First-principles data

r2SCAN run on ordered Ba₀.₃₇₅Sr₀.₆₂₅ (Cmmm) finished: Ba–Sr nearest-neighbor distance = 4.24 Å, distance between nearest strontium atoms = 4.26 Å
r2SCAN+rVV10 run on Ba3AlP3 (P21/c) finished: Al–P nearest-neighbor distance = 2.40 Å, Ba–P nearest-neighbor distance = 3.13 Å
r2SCAN+rVV10 run on C₁₂H₁₂CuN₂O₇S (P1̄) finished: O–S nearest-neighbor distance = 1.46 Å, Cu–O nearest-neighbor distance = 1.88 Å
r2SCAN+rVV10 run on C₃H₃O₂Br (Cmc2₁) finished: H–O nearest-neighbor distance = 1.01 Å, C–H nearest-neighbor distance = 1.09 Å, C–O nearest-neighbor distance = 1.24 Å, distance between nearest carbon atoms = 1.36 Å, C–Br nearest-neighbor distance = 1.88 Å
r2SCAN run on spinel Al₂CdS₄ finished: Al–S nearest-neighbor distance = 2.44 Å, Cd–S nearest-neighbor distance = 2.49 Å
r2SCAN+rVV10 run on La7RhCl12 (R-3) finished: La–Rh nearest-neighbor distance = 2.82 Å, La–Cl nearest-neighbor distance = 2.83 Å
r2SCAN run on Al₃Cu₂Ni₃ (P1̄) finished: Ni–Al nearest-neighbor distance = 2.42 Å, Ni–Cu nearest-neighbor distance = 2.44 Å, Cu–Al nearest-neighbor distance = 2.46 Å
r2SCAN+U run on Cu₃LaO₁₂Rh₄ (Im3̄) finished: Cu–O nearest-neighbor distance = 1.95 Å, Rh–O nearest-neighbor distance = 2.00 Å, La–O nearest-neighbor distance = 2.64 Å
r2SCAN run on NiPt (P1) finished: Ni–Pt nearest-neighbor distance = 2.54 Å, distance between nearest nickel atoms = 2.55 Å
r2SCAN run on BaAuH2 (P21/c) finished: Au–H nearest-neighbor distance = 1.67 Å, distance between nearest hydrogen atoms = 2.33 Å, Ba–H nearest-neighbor distance = 2.69 Å
r2SCAN+rVV10 run on C₁₇H₁₂F₃NO₂ (P1̄) finished: C–H nearest-neighbor distance = 1.08 Å, C–N nearest-neighbor distance = 1.16 Å, C–O nearest-neighbor distance = 1.21 Å, C–F nearest-neighbor distance = 1.34 Å, distance between nearest carbon atoms = 1.38 Å
r2SCAN run on Am₂AtO₂ (C2/m) finished: Am–O nearest-neighbor distance = 2.27 Å, Am–At nearest-neighbor distance = 3.57 Å
r2SCAN+rVV10 run on CaSb₂Sn₂ (R3̄m) finished: Sn–Sb nearest-neighbor distance = 2.95 Å, Ca–Sb nearest-neighbor distance = 3.21 Å
r2SCAN run on MgAg3ZnAl (Cmcm) finished: Ag–Zn nearest-neighbor distance = 2.73 Å, Ag–Al nearest-neighbor distance = 2.75 Å, Mg–Ag nearest-neighbor distance = 2.86 Å
r2SCAN run on Li₂O₆PuSr (R3̄) finished: Pu–O nearest-neighbor distance = 1.96 Å, Li–O nearest-neighbor distance = 2.00 Å, Sr–O nearest-neighbor distance = 2.51 Å
r2SCAN run on Ga₅Pd₂Sc₅ (Immm) finished: Pd–Ga nearest-neighbor distance = 2.52 Å, distance between nearest gallium atoms = 2.56 Å, Sc–Ga nearest-neighbor distance = 2.82 Å, Sc–Pd nearest-neighbor distance = 2.84 Å